Simulation summary

| Crystal | Space group | Theory | Result |
|---|---|---|---|
| monoclinic Sm2(C4O4)3·4H2O | No. 14 | r2SCAN+rVV10 | unit cell volume (Z = 2) 769.1 Å³; volume per atom 10.12 Å³ |
| tetragonal K2GeTe5 | No. 140 | r2SCAN+rVV10 | unit-cell volume 1070 Å³; number of atoms in the cell 32 |